Compound, Space group, Method, Computed energy gap [eV]
RhPtBa₂O₆, C2/m, r2SCAN, 0.00